trigonal C5 Ge1 Si4 (space group P3m1, No. 156) / PET-OMat-S (machine-learned potential) / cell volume V 108.2 Å³ / number of formula units Z 1
tetragonal F5 O1 Tl2 W1 (space group I4mm, No. 107) / r2SCAN+U+rVV10 / cell volume V (18 atoms) 315.2 Å³
BaSe2S (space group P-421m) / PET-OMat-S (machine-learned potential) / cell volume V (Z = 2) 232.1 Å³
zinc-blende GaSb / PBEsol / cell volume V (Z = 4) 228.7 Å³
perovskite BaZrS3 (space group Pnma) / r2SCAN / cell volume V 503.0 Å³ / number of atoms in the cell 20
triclinic Ni8SnAs2 (nickel tin arsenide) (space group P-1, No. 2) / r2SCAN / cell volume V (Z = 1) 134.0 Å³
tetragonal RbCuTiN2 (rubidium copper titanium nitride) (space group P-4m2, No. 115) / PET-OMat-S (machine-learned potential) / cell volume V 84.86 Å³ / number of atoms in the cell 5
Pt5Cu6Zn (space group Immm) / PET-OMat-S (machine-learned potential) / cell volume V (Z = 2) 328.0 Å³